Simulation summary

r2SCAN+rVV10 run on Pm-3m Fe4N(111)/P63/mmc C(0001) stack finished: work of separation = 0.420 J m-2, minimum atom–atom distance between film and substrate = 2.12 Å, work function difference (Fe4N minus C) = 0.705 eV
r2SCAN+rVV10 run on P-3m1 Co2AlSi2(11-20)/F-43m BP(110) stack (remark: this method failed a lab check: work of separation) finished: work of separation = 2.37 J m-2
r2SCAN+rVV10 run on film of Zr(0001) on BaF2(110) (fluorite type) (remark: this method failed a lab check: a work of adhesion's change between two substrates) finished: work of separation = 0.89 J m-2, adhesion work (no more than twice the surface energy of the metal) = 0.89 J m-2, angle of contact = 123 °
r2SCAN+rVV10 run on Pm-3m PbTiO3(110)/Fdd2 Sr3P4(010) stack finished: work of separation = 1.14 J m-2, minimum atom–atom distance between film and substrate = 2.31 Å
r2SCAN+rVV10 run on Fm-3m LaSb(100) on R-3 CaSnO3(0001) (remark: this method failed a lab check: work of separation) finished: work of separation = 0.688 J m-2
r2SCAN+rVV10 run on I41/amd Mg2NF(101)/I-42d MgGeAs2(110) stack, lattice match 2 finished: work of separation = 1.09 J m-2, minimum atom–atom distance between film and substrate = 1.98 Å, interface dipole potential = -2.66 eV
r2SCAN+rVV10 run on P63/mmc Zr(0001)/R-3m Ba3P2O8(0001) stack (remark: this method failed a lab check: work of separation) finished: work of separation = 0.608 J m-2
r2SCAN+rVV10 run on P6/mmm ThIr5(0001) on Pnma GeSe(100) (remark: this method failed a lab check: work of separation) finished: work of separation = 2.51 J m-2
r2SCAN+rVV10 run on W(110) on ZnGa2O4(001) (spinel structure) (remark: this method failed a lab check: a work of adhesion's change between two substrates) finished: work of separation = 1.59 J m-2, adhesion work (no more than twice the surface energy of the metal) = 1.59 J m-2, angle of contact = 126 °
r2SCAN+rVV10 run on P21/c La2Si2O7(011) on F-43m GaP(110) finished: work of separation = 0.83 J m-2, minimum atom–atom distance between film and substrate = 1.95 Å, interface dipole potential = -3.11 eV
r2SCAN+rVV10 run on Pm-3m FeNi3(110)/Fm-3m HgPo(110) stack finished: work of separation = 2.64 J m-2, minimum atom–atom distance between film and substrate = 2.53 Å, work function difference (FeNi3 minus HgPo) = -0.45 eV
r2SCAN+rVV10 run on P63mc GaN(0001)A/P63/mmc MoTe2(0001) stack, lattice match 2 finished: work of separation = 0.601 J m-2, minimum atom–atom distance between film and substrate = 2.04 Å, interface dipole potential = 0.594 eV